Computed values

[SevenNet-0 (machine-learned potential)] La2RhNiB2N2 (P-4m2, #115): unit-cell volume (8 atoms) = 108.5 Å³, volume per atom = 13.56 Å³
[r2SCAN meta-GGA] Ag12RhWO8(PO4)2 (F23): volume of the conventional unit cell = 1823 Å³, number of formula units Z = 4, volume per atom = 14.24 Å³
[r2SCAN+rVV10] Dy4MgAl2ZrO12 (P-1, #2): unit cell volume (Z = 1) = 221.4 Å³
[PET-OMAD-S (machine-learned potential)] CdMg2ZnS3Se (Cm, #8): volume of the unit cell = 367.9 Å³, number of formula units Z = 2
[PET-OMAD-S (machine-learned potential)] InN: unit-cell volume = 62.12 Å³, number of formula units Z = 2
[MACE-MPA-0 (machine-learned potential)] LiI (Fm-3m): unit-cell volume (8 atoms) = 221.6 Å³, volume per atom = 27.70 Å³
[DFT (PBEsol)] Sr3V2O8 (R-3m): cell volume (hexagonal axes) = 541.0 Å³, number of formula units Z = 3, volume per atom = 13.87 Å³
[DFT (PBE)] Ni3Cu3Sn2 (Pmm2, #25): volume of the conventional unit cell (Z = 1) = 109.5 Å³